First-principles data

Mn-Pt compound MnPt₅ [Cmmm, #65] / HSE06 / magnetic moment: 5.74 μB/formula unit
VMo2S5Se [P3m1] / PBEsol+SOC (remark: another spin order may be lower) / magnetic moment: 0.67 μB/formula unit
Ba3Tb2O5Cl2 [I4/mmm] / HSEsol (remark: other calculations of this phase find no net moment) / M_tot: 12.0 μB per formula unit
Nb-Ni compound NbNi₇ [Fm-3m, #225] / r2SCAN (remark: another spin order may be lower) / magnetic moment: 2.12 μB/formula unit